DFT results

formula, space group, case, method, result
MnY2Si, Amm2, -, r²SCAN, average Y Bader charge 1.49 e; average Mn Bader charge -1.00 e; average Si Bader charge -1.98 e
PtS, P42/m, "nitrogen at the sulfur position (N_{S}), at the allowed chemical potentials that minimize its formation energy", r2SCAN with HSE06 band edges, defect formation energy of the 0 charge state for E_F at the valence band edge 3.96 eV; defect formation energy of the -1 charge state for E_F at the valence band edge 4.02 eV